[HISS] SnAlAg6Mg8 in #139: conventional cell volume = 613.9 Å³, number of atoms in the cell = 32
[DFT (PBE)] CrCoGe2 in #4: unit cell volume (8 atoms) = 104.6 Å³
[HSE06 hybrid DFT] B4P2AsSb in #115: cell volume V = 107.9 Å³, number of atoms in the cell = 8
[r2SCAN meta-GGA] Mo4NbTi in #10: conventional cell volume = 96.15 Å³, number of atoms in the cell = 6
[PET-MAD-S 1.6 (machine-learned potential)] Mo2SrBaO8 in #119: cell volume = 430.9 Å³, number of formula units Z = 2, volume per atom = 17.95 Å³
[r2SCAN meta-GGA] WC-type HfS in P-6m2: conventional cell volume = 34.24 Å³, number of atoms in the cell = 2
[DFT (PBEsol)] ZrNiGe in Pnma: unit cell volume (Z = 4) = 182.7 Å³
[PET-OMat-S (machine-learned potential)] ZnY4Si3 in #123: unit cell volume = 174.6 Å³, number of formula units Z = 1
[DFT (PBEsol)] Sc2O2Te in #164: cell volume V = 77.30 Å³, number of formula units Z = 1
[PET-OMat-S (machine-learned potential)] PbMnSc in #62: cell volume V = 258.2 Å³, number of atoms in the cell = 12, volume per atom = 21.52 Å³
[DFT (PBE)] Nb2Ni3Si in P63/mmc: unit cell volume (12 atoms) = 157.7 Å³
[DFT-LDA] NiCo2Ge6 in #164: unit cell volume = 129.9 Å³, number of formula units Z = 1
[N12] IrPtLaGe2 in #119: conventional cell volume = 182.5 Å³, number of formula units Z = 2
[r2SCAN meta-GGA] Al2Ti4ON in #164: unit-cell volume = 103.6 Å³, number of formula units Z = 1, volume per atom = 12.95 Å³
[r²SCAN+U] NiNa2SiO4 in #7: volume of the unit cell = 201.0 Å³, number of formula units Z = 2
[r2SCAN meta-GGA] Cr4FeCsSe8 in #12: unit cell volume = 625.8 Å³, number of atoms in the cell = 28
[PET-OMat-S (machine-learned potential)] Ni2PtRu2Si10 in #160: conventional cell volume (hexagonal axes, 45 atoms) = 662.4 Å³, volume per atom = 14.72 Å³
[PET-OMat-S (machine-learned potential)] Co2Cu2PAs in #99: unit cell volume = 73.78 Å³, number of formula units Z = 1
[DFT (PBEsol)] Al4BP5 in #119: cell volume (20 atoms) = 370.9 Å³, volume per atom = 18.54 Å³
[r2SCAN meta-GGA] Ni3CuAl5 in R3m: unit cell volume (hexagonal axes, 27 atoms) = 351.0 Å³
[PET-OMat-S (machine-learned potential)] chalcopyrite InAuTe2: volume of the conventional unit cell = 552.2 Å³, number of atoms in the cell = 16, volume per atom = 34.52 Å³
[CAM-B3LYP] AgYPbS2Se in #63: unit cell volume (Z = 4) = 601.0 Å³, volume per atom = 25.04 Å³
[r2SCAN meta-GGA] W3TeO12 in R-3 (remark: doubtful: two programs disagree under PBEsol): unit cell volume (hexagonal axes, Z = 3) = 604.9 Å³, volume per atom = 12.60 Å³
[PBE+D3(BJ)] CsMgF3 in Pm-3m: cell volume = 74.71 Å³, number of formula units Z = 1